{"compound": "Ti3TeO5", "space_group": "P31m", "method": "HSE06+D3", "unit cell volume (9 atoms) [Å³]": 150.3}
{"compound": "Sc5CN4", "space_group": "I4/m", "method": "r²SCAN-L", "cell volume (Z = 2) [Å³]": 232.8}
{"compound": "Ga5AlP2As4", "space_group": "Pmm2", "method": "SCAN", "unit cell volume (Z = 1) [Å³]": 264.3}
{"compound": "hexagonal diamond silicon", "method": "modified Tersoff (force field)", "volume of the conventional unit cell (4 atoms) [Å³]": 80.21, "volume per atom [Å³]": 20.05}
{"compound": "Tl12Si5O16", "space_group": "I-43m", "method": "r²SCAN", "unit cell volume [Å³]": 1236, "number of atoms in the cell": 66}
{"compound": "PaPdSi", "space_group": "P3m1", "method": "r²SCAN", "unit cell volume (3 atoms) [Å³]": 58.23}
{"compound": "Nb2MoCu", "space_group": "P4/mmm", "method": "GGA-PBEsol", "unit cell volume [Å³]": 62.08, "number of atoms in the cell": 4, "volume per atom [Å³]": 15.52}
{"compound": "TaW7", "space_group": "Im-3m", "method": "GGA-PBEsol", "unit cell volume (Z = 2) [Å³]": 253.7}